Calculated properties

BiCoSeO6 [P-31c] was studied in r2SCAN+U, where its root-mean-square displacement of bismuth along the c axis at 298 K equals 0.075 Å, its rms vibrational amplitude of bismuth in a direction perpendicular to c at 298 K equals 0.076 Å, its root-mean-square displacement of cobalt along the c axis at 298 K equals 0.066 Å, its rms vibrational amplitude of cobalt in a direction perpendicular to c at 298 K equals 0.052 Å, its root-mean-square displacement of selenium along the c axis at 298 K equals 0.062 Å and its rms vibrational amplitude of selenium in a direction perpendicular to c at 298 K equals 0.053 Å.
Within r2SCAN+U, MnFeP4O12 [C2/c] is found to have a square root of the a-axis mean-square displacement of Mn at 298 K of 0.094 Å, an RMS atomic displacement (Mn, b axis, 298 K) of 0.083 Å, a root-mean-square displacement of manganese along the c axis at 298 K of 0.104 Å, a square root of the a-axis mean-square displacement of Fe at 298 K of 0.089 Å, an RMS atomic displacement (Fe, b axis, 298 K) of 0.085 Å and a root-mean-square displacement of iron along the c axis at 298 K of 0.090 Å.
Within r2SCAN+U, CaFe3O(PO4)3 [P21/m] is found to have a square root of the a-axis mean-square displacement of Ca at 298 K of 0.095 Å, an RMS atomic displacement (Ca, b axis, 298 K) of 0.087 Å, a root-mean-square displacement of calcium along the c axis at 298 K of 0.089 Å, a square root of the a-axis mean-square displacement of Fe at 298 K of 0.079 Å, an RMS atomic displacement (Fe, b axis, 298 K) of 0.066 Å and a root-mean-square displacement of iron along the c axis at 298 K of 0.076 Å.
Within r2SCAN+U, orthorhombic Co1 O6 Pt3 [Cmmm] is found to have a square root of the a-axis mean-square displacement of Co at 298 K of 0.100 Å, an RMS atomic displacement (Co, b axis, 298 K) of 0.074 Å, a root-mean-square displacement of cobalt along the c axis at 298 K of 0.066 Å, a square root of the a-axis mean-square displacement of Pt at 298 K of 0.048 Å, an RMS atomic displacement (Pt, b axis, 298 K) of 0.049 Å and a root-mean-square displacement of platinum along the c axis at 298 K of 0.052 Å.
hexagonal Ag1 Nd3 Se7 Si1 [P6_3] was studied in r2SCAN+rVV10, where its root-mean-square displacement of selenium along the c axis at 298 K equals 0.091 Å and its rms vibrational amplitude of selenium in a direction perpendicular to c at 298 K equals 0.092 Å.
monoclinic F1 O4 Se1 Y1 [C2/m] was studied in DFT (r2SCAN), where its square root of the a-axis mean-square displacement of O at 298 K equals 0.113 Å, its RMS atomic displacement (O, b axis, 298 K) equals 0.147 Å, its root-mean-square displacement of oxygen along the c axis at 298 K equals 0.103 Å, its square root of the a-axis mean-square displacement of F at 298 K equals 0.088 Å, its RMS atomic displacement (F, b axis, 298 K) equals 0.201 Å and its root-mean-square displacement of fluorine along the c axis at 298 K equals 0.090 Å.
tetragonal Fe1 Hf1 O6 Sb1 [P4_2nm] was studied in r2SCAN+U, where its root-mean-square displacement of oxygen along the c axis at 298 K equals 0.066 Å and its rms vibrational amplitude of oxygen in a direction perpendicular to c at 298 K equals 0.077 Å.
Within r2SCAN+rVV10, orthorhombic Cs1 Nd1 Te3 Zn1 [Cmcm] is found to have a square root of the a-axis mean-square displacement of Zn at 298 K of 0.138 Å, an RMS atomic displacement (Zn, b axis, 298 K) of 0.152 Å, a root-mean-square displacement of zinc along the c axis at 298 K of 0.124 Å, a square root of the a-axis mean-square displacement of Te at 298 K of 0.114 Å, an RMS atomic displacement (Te, b axis, 298 K) of 0.128 Å and a root-mean-square displacement of tellurium along the c axis at 298 K of 0.121 Å.